Task: estimate the HSE06 + spin-orbit coupling result for the AlAs0.625Sb0.375–CdS0.125Se0.875 heterointerface, strained to GaAs0.3125Sb0.6875 (110) (remark: this method failed a lab check: barrier for electrons).
Answer: conduction band step from the first layer to the second layer -1.033 eV

Task: estimate the DFT (PBEsol) result for Li2ZnGeTe2Se2 (P1).
Answer: static dielectric constant κ 10.2

Q: What does DFT (r2SCAN) give for a (010)-oriented surface of monoclinic MgZn2Se3 (No. 9) (MgZnSe2-terminated, with Zn2Se2 beneath)?
A: The surface energy γ is 0.48 J/m^2.

Q: What does PET-OMat-S (machine-learned potential) give for orthorhombic TiCo6Al6 (No. 71)?
A: The lowest optical phonon frequency at Γ (imaginary shown as negative) is 64.92 1/cm.

Q: What does DFT (r2SCAN) give for monoclinic Ba2Ag2Sn (No. 15)?
A: The incompressibility is 37 GPa.

Task: estimate the hybrid DFT (HSE06) result for a neutral Ga_{Cr} center in orthorhombic MgCrGaS4 (No. 74) (28-atom cell, from the pure elements) (remark: doubtful: it includes the strain energy of another functional's geometry).
Answer: E_form 1.11 eV

Q: What does PBEsol+D3(BJ) give for monoclinic MgZnCd2Te3Se (No. 8)?
A: The electron band mass is 0.08 m_0.

Task: estimate the DFT (r2SCAN) result for tetragonal Zr2FeZn (No. 123).
Answer: reflectivity (450 nm) 51 %, reflectivity (550 nm) 51 %, reflectivity (633 nm) 49 % and reflectivity (650 nm) 49 %

Task: estimate the r2SCAN+rVV10 result for a TiSi2 (010) [Fddd]/orthorhombic Te2SO7 (010) stack (remark: this method failed a lab check: work of separation).
Answer: interface separation energy 0.57 J/m^2

Task: estimate the PET-MAD-S 1.6 (machine-learned potential) result for Li2Ga (Cmcm) (-2% uniaxial strain along [010]).
Answer: lowest optical phonon frequency at Γ (imaginary shown as negative) 69.14 1/cm

Q: What does hybrid DFT (HSE06) give for tetragonal Gd2MgO2Se2 (No. 137)?
A: The theoretical minimum vertical gap between the valence and conduction bands is 3.51 eV.

Q: What does DFT (r2SCAN) give for trigonal HfZrZn2Ga2 (No. 164)?
A: The hafnium 5d occupation number per atom is 3.4, the barycentre of the filled part of the Hf 5d band referenced to the Fermi energy is -2.44 eV, the zirconium 4d occupation number per atom is 3.3, the barycentre of the filled part of the Zr 4d band referenced to the Fermi energy is -2.15 eV, the zinc 3d occupation number per atom is 9.9 and the barycentre of the filled part of the Zn 3d band referenced to the Fermi energy is -7.80 eV.

Q: What does DFT (r2SCAN) give for monoclinic Li3Pm2YS6 (No. 12) (remark: 4f levels left out)?
A: The distance to the convex hull is 4 meV per atom and the ρ_calc is 3.83 g cm⁻³.

Q: What does DFT (r2SCAN) give for the interface between Zr3Ga and amorphous Al2O3 (remark: a learned potential made the glass)?
A: The Φm of the separated electrode is 3.470 eV and the unrelaxed W_sep is 2.678 J/m^2.

Task: estimate the r2SCAN+rVV10 with HSE06 band edges result for cubic Ca (100)/cubic LiBr (100) (remark: this method failed a lab check: a barrier's change between two metals on one substrate).
Answer: n-type barrier height 1.39 eV and p-type barrier height 4.75 eV

Q: What does HISS give for tetragonal NiGe (No. 141)?
A: The theoretical band gap is 0.00 eV.

Task: estimate the r2SCAN+rVV10 result for orthorhombic K2Se5 (No. 19).
Answer: shear modulus μ 8.7 GPa, elastic modulus (E) 22.4 GPa, Poisson's ratio 0.29, ρ_calc 3.87 g cm⁻³, hydrostatic bulk modulus 17.6 GPa and universal elastic anisotropy (AU) 0.11

Task: estimate the N12 result for a (100)-oriented surface of beta-PbO2 (No. 136) (7.5 Å film).
Answer: surface ionization potential 7.56 eV

Task: estimate the r2SCAN+rVV10 with HSE06 band edges result for a Va_{Ag} center in tetragonal AgCd2GaSe4 (No. 121) (in the growth that favours it most).
Answer: defect formation energy of the +1 charge state for EF at the valence band edge 1.45 eV, defect formation energy of the 0 charge state for EF at the valence band edge 1.04 eV and defect formation energy of the -1 charge state for EF at the valence band edge 1.10 eV

Task: estimate the DFT (r2SCAN) result for hexagonal Ba2Sr3In5Sn (No. 187).
Answer: incompressibility 32 GPa

Q: What does hybrid DFT (HSE06) give for a Nb_{Pd} center in A15 V3Pd (1 in 8)?
A: The energy of substitution is 0.32 eV.

Q: What does DFT-LDA give for Zr3TaPt4Pd8 (I4/mmm) (remark: doubtful: it includes the strain energy of another functional's geometry)?
A: The formation energy is -0.81 eV/atom.

Task: estimate the DFT (r2SCAN) result for a (101)-oriented surface of tetragonal Sr3TiRuO7 (No. 107) (terminated by half a plane of Sr, with O, Sr, O and RuO beneath).
Answer: E_vac − EF 2.72 eV

Task: estimate the r2SCAN + spin-orbit coupling result for orthorhombic MgPd2PtO6 (No. 65) (remark: The undoped crystal's own electrons and holes change the coefficient by 10 μV/K or more up to 10²⁰ per cm³ at 300 K, up to 10²⁰ at 600 K and up to 10²¹ at 900 K, and the second set's often at heavier doping and lower temperature too. Those values hang on the gap, and on giving electrons and holes the same relaxation time. r2SCAN usually makes a gap too narrow. HSE06 gives these bands a gap of 0.32 eV).
Answer: undoped electrical conductivity over relaxation time along the c axis at 300 K 8.5 ×10¹⁸ per Ω m s, undoped electrical conductivity over relaxation time along the c axis at 600 K 30 ×10¹⁸ per Ω m s and undoped electrical conductivity over relaxation time along the c axis at 900 K 57 ×10¹⁸ per Ω m s

Q: What does DFT (r2SCAN) give for tetragonal Sr2MgPt4As3 (No. 115)?
A: The imaginary part of the interband dielectric function at 3 eV is 7.8 and the imaginary part of the interband dielectric function at 5 eV is 5.1.

Q: What does DFT (r2SCAN) give for tetragonal LaNb2Ga2 (No. 139)?
A: The volume is 21.1 Å³/atom.

Task: estimate the DFT (r2SCAN) result for a (100)-oriented surface of tetragonal TaBP2O9 (No. 120).
Answer: surface ionization potential 8.93 eV

Q: What does DFT (r2SCAN) give for monoclinic Sn2SiGe4C (No. 8)?
A: The formation energy is 0.35 eV/atom.

Task: estimate the DFT (r2SCAN) result for orthorhombic Y6ZnS4 (No. 63).
Answer: intraband plasma frequency 2.56 eV, root-mean-square Fermi velocity 3.27 ×10⁵ m/s, ρ0λ product 26.6 ×10⁻¹⁶ Ω m², plasma frequency along the direction where it is lowest 2.21 eV, largest intraband plasma frequency 2.76 eV and product of resistivity and electron mean free path along the most favourable axis 23.8 ×10⁻¹⁶ Ω m²

Q: What does DFT (r2SCAN) give for hexagonal Ru3Rh (No. 194)?
A: The volume is 13.5 Å³/atom.

Task: estimate the r2SCAN+rVV10 result for a hexagonal Sr (10-11)/hexagonal PtSn (10-10) stack.
Answer: interface separation energy 1.98 J/m^2, d_min (film–substrate) 2.96 Å and ΔΦ (film relative to the substrate) -1.94 eV

Q: What does DFT (r2SCAN) give for monoclinic TlBS3 (No. 14) (at 300 K)?
A: The phonon frequency at which cumulative κ_lat reaches 50% of the total is 187 1/cm and the phonon frequency at which cumulative κ_lat reaches 90% of the total is 273 1/cm.